compound & space group & functional & result & experiment \\
\hline
CdI2-type HfSe₂ & - & r2SCAN+rVV10 & density 7.38 g/cm³; energy above competing phases -212 meV/atom; cohesive energy 5.58 eV/atom & density 7.46 g/cm³ \\
ZrNiRh2 & P4/mmm & r2SCAN & field gradient's asymmetry (Rh) 0.24 & - \\